BiIn3O16Ta4 in P1 | DFT-PBEsol | θD^el 386.5 K
Ag3Sr3Zn2 in Cmcm | DFT (r2SCAN) | absorption cross section per particle volume (C_abs/V) for a small sphere immersed in water, 400 to 700 nm 31 μm²/μm³ | absorption cross section per particle volume (C_abs/V) for a small sphere immersed in water, 700 to 1350 nm 5.0 μm²/μm³
AgNa2PaS4 in P2/m | r2SCAN shifted to the HSE06 gap | zero-frequency electronic refractive index 2.45 | optical permittivity ε_opt 6.01 | refractive index at a wavelength of 589 nm 2.94 | birefringence Δn at long wavelengths 0.363 | birefringence at a wavelength of 589 nm 0.870 | direct absorption onset at α = 1 μm⁻¹ 1.94 eV
ordered Au2In0.5Al0.5 in C2/m | DFT (r2SCAN) | ħω_p 7.32 eV | r.m.s. Fermi speed 11.7 ×10⁵ m/s | λ × ρ0 11.4 ×10⁻¹⁶ Ω m² | lowest plasma frequency ωp 7.05 eV | maximum plasma frequency 7.47 eV | electrical resistivity times electron mean free path (ρ·λ) for transport along the best axis 11.1 ×10⁻¹⁶ Ω m²